## ZnSc2O4 spinel, Sc antisite on the Zn site, in the growth regime where the defect forms most readily
r2SCAN with HSE06 band edges results
remark: further charges may be stable
defect formation energy of the +1 charge state for EF at the valence band edge: -2.94 eV
defect formation energy of the 0 charge state for EF at the valence band edge: 1.91 eV

## Ni2AuSi [P4/mmm], on the lattice of Ni2AuGa
WC results
remark: doubtful
total magnetic moment per atom: 0.0 Bohr magnetons per atom

## ordered Hg0.5Zn0.5Se [Pna21]
HSE06+SOC results
undoped conductivity σ along lattice vector a divided by scattering time τ at 600 K: 0.00027 ×10¹⁸ per Ω m s
undoped conductivity σ along lattice vector a divided by scattering time τ at 900 K: 0.011 ×10¹⁸ per Ω m s
intrinsic b-axis conductivity normalised by the relaxation time τ at 900 K: 0.012 ×10¹⁸ per Ω m s
ratio of c-axis electrical conductivity to relaxation time at 600 K without doping: 0.00030 ×10¹⁸ per Ω m s
ratio of c-axis electrical conductivity to relaxation time at 900 K without doping: 0.013 ×10¹⁸ per Ω m s

## Ni65Zn35 amorphous alloy
r²SCAN results
remark: a learned potential made the glass; some cells are partly ordered; this method failed its lab check
thermal conductivity at 300 K: 8.62 W/mK
electronic part of the thermal conductivity (κel) at 300 K: 7.71 W/mK
vibrational thermal conductivity κ_vib (300 K): 0.91 W/mK

## Pd9AuSb2 [P4/mmm]
r²SCAN results
ħω_p (intraband, unscreened): 2.74 eV
lowest unscreened intraband plasma energy over electric-field directions: 2.30 eV
−ε′/ε″ (633 nm): 0.31
solar-weighted absorptance of an optically thick sample: 34 %
daylight transmittance of a 10 nm film: 18 %
spectral extent of optical hyperbolicity: 0.00 eV

## a-Se53Te25Ge22
r2SCAN+rVV10 results
remark: a learned potential made the glass
specific mass: 4.59 g/cm^3

## Li4Tm3YS8 [R-3m]
r²SCAN results
convex hull distance ΔE_hull: 1 meV/atom
volumetric mass density: 4.60 g/cm^3

## Au6BSn2 [Fm-3m], on the lattice of Ni6BSn2
HSE12 results
calculated bandgap: 0.0 eV

## Pd3Ag [R-3m]
N12 results
V/N: 15 Å^3/atom

## In2Al2GeTe4 [C2]
r2SCAN+rVV10 results
volumetric mass density: 5.05 g/cm^3
atomization energy per atom: 3.40 eV/atom

## ordered Cs0.5Rb0.5Se0.5S0.5 [P3m1]
r2SCAN+rVV10 results
convex hull distance ΔE_hull: 28 meV/atom
atomization energy per atom: 2.96 eV/atom
volumetric mass density: 3.57 g/cm^3

## Th3P4-type U3Sb4
r2SCAN+rVV10 results
total magnetic moment per atom: 0.3 Bohr magnetons per atom
expt.: saturation moment per atom = 0.669 μB (Th3P4 type)

## LaRh2Ge2 [I4/mmm]
r²SCAN results
electron–phonon mass-enhancement parameter λ: 0.30
share of the total EPC constant due to the three lowest-frequency phonon branches: 32 %
Tc: 0.00 K
anisotropic Tc: 0.00 K
Sommerfeld constant γ including the electron-phonon factor (1 + λ): 6.6 mJ/(K² mol of formula units)
density of states at the Fermi level for both spins: 0.43 per eV per atom

## amorphous B64H29N7 at 2.025 g/cm³
r2SCAN+rVV10 results
remark: a learned potential made the glass
minimum thermal conductivity at 300 K (Cahill-Pohl model): 2.0 W/mK
Cahill–Pohl κ_min in the high-temperature limit: 3.7 W/mK
P-wave velocity VP: 10.9 km s⁻¹
transverse sound speed cT: 6.54 km s⁻¹

## ordered Cd0.6Zn0.4Se0.8Te0.2 [Cm]
GGA-PBEsol results
harmonic mean of the directional hole effective masses: 0.163 m_0
highest Γ-point phonon frequency of the simulation cell: 213.9 cm⁻¹

## MgSc2O4 [Fd-3m], temp. 600 K
r²SCAN results
3rd-order/2nd-order force ratio in percent for thermal displacements with classical statistics: 20
four-phonon percentage of the total scattering rate of heat-carrying phonons: 7
off-diagonal contribution to lattice thermal conductivity in percent: 8